monoclinic Ba$_{2}$SrAl$_{2}$As$_{4}$ (C2/m, monoclinic) by PBEsol (remark: without LO-TO splitting) => highest-frequency Γ mode without LO–TO splitting 364 cm⁻¹
triclinic CuV$_{3}$O$_{8}$ (P$\bar{1}$, triclinic) by r2SCAN (remark: without LO-TO splitting) => highest-frequency Γ mode without LO–TO splitting 933 cm⁻¹
GaCuZn₄As (P4/mmm) by HSE06 (remark: without LO-TO splitting) => highest-frequency Γ mode without LO–TO splitting 173 cm⁻¹
tetragonal Rb$_{2}$MoF$_{4}$Br$_{2}$ (I4/mmm, tetragonal) by HSE06 (remark: without LO-TO splitting) => highest-frequency Γ mode without LO–TO splitting 597 cm⁻¹
Dy4CrGa12 (Im-3m) by r2SCAN (remark: without LO-TO splitting) => highest-frequency Γ mode without LO–TO splitting 240 cm⁻¹
tetragonal Ga$_{3}$AsSb$_{2}$ (I$\bar{4}$m2, tetragonal) by PBEsol (remark: without LO-TO splitting) => highest-frequency Γ mode without LO–TO splitting 238 cm⁻¹
Ga4AlN4As (I-4m2), at 10 GPa by PBEsol (remark: without LO-TO splitting) => highest-frequency Γ mode without LO–TO splitting 696 cm⁻¹
NaBiHf2O6 (Imm2), +2% uniaxial strain along [001] by HSE06 (remark: without LO-TO splitting) => highest-frequency Γ mode without LO–TO splitting 803 cm⁻¹
rhombohedral Ta$_{2}$W$_{4}$Nb (R$\bar{3}$m, rhombohedral) by PBEsol (remark: without LO-TO splitting) => highest-frequency Γ mode without LO–TO splitting 246 cm⁻¹
GeSi8C (R3m), on the lattice of SnSi8C by PBEsol (remark: without LO-TO splitting) => highest-frequency Γ mode without LO–TO splitting 691 cm⁻¹
tetragonal Pt$_{8}$Ni (I4/mmm, tetragonal) by PET-OMat-S (machine-learned potential) (remark: without LO-TO splitting) => highest-frequency Γ mode without LO–TO splitting 173 cm⁻¹
cubic ordered SrS$_{0.75}$Se$_{0.25}$ (Pm$\bar{3}$m, cubic) by PBEsol (remark: without LO-TO splitting) => highest-frequency Γ mode without LO–TO splitting 200 cm⁻¹
orthorhombic YNi$_{4}$Sn (Cmmm, orthorhombic) by PET-OMat-S (machine-learned potential) (remark: without LO-TO splitting) => highest-frequency Γ mode without LO–TO splitting 308 cm⁻¹
monoclinic AlAsO$_{4}$ (aluminium arsenate) (P2$_{1}$, monoclinic), using the AlPO$_{4}$ cell parameters by PBEsol (remark: without LO-TO splitting) => highest-frequency Γ mode without LO–TO splitting 1086 cm⁻¹
orthorhombic ordered Cd$_{0.2}$Hg$_{0.2}$Zn$_{0.6}$S (Imm2, orthorhombic) by PBEsol (remark: without LO-TO splitting) => highest-frequency Γ mode without LO–TO splitting 316 cm⁻¹
HfW2TiO8 (Cmmm) by r2SCAN (remark: without LO-TO splitting) => highest-frequency Γ mode without LO–TO splitting 785 cm⁻¹
GaSiP (R3m) by PBEsol (remark: without LO-TO splitting) => highest-frequency Γ mode without LO–TO splitting 501 cm⁻¹
monoclinic Ti$_{2}$TaW$_{5}$ (C2/m, monoclinic), (001) biaxial strain, ε = +3% by EAM (force field) (remark: without LO-TO splitting) => highest-frequency Γ mode without LO–TO splitting 284 cm⁻¹
LaMgAuP2 (P3m1) by r2SCAN (remark: without LO-TO splitting) => highest-frequency Γ mode without LO–TO splitting 330 cm⁻¹
trigonal CaSnSeO$_{6}$ (P312, trigonal) by SevenNet-0 (machine-learned potential) (remark: without LO-TO splitting) => highest-frequency Γ mode without LO–TO splitting 631 cm⁻¹
AgFeS2 (I-42d) by r2SCAN (remark: without LO-TO splitting) => highest-frequency Γ mode without LO–TO splitting 368 cm⁻¹
K6O2S (P-31m), at 6 GPa by HSE06 (remark: without LO-TO splitting) => highest-frequency Γ mode without LO–TO splitting 360 cm⁻¹
cubic BaSrLuAsO$_{6}$ (F$\bar{4}$3m, cubic) by r2SCAN (remark: without LO-TO splitting) => highest-frequency Γ mode without LO–TO splitting 772 cm⁻¹
2H-silver cobaltite by r²SCAN+U (remark: without LO-TO splitting) => highest-frequency Γ mode without LO–TO splitting 689 cm⁻¹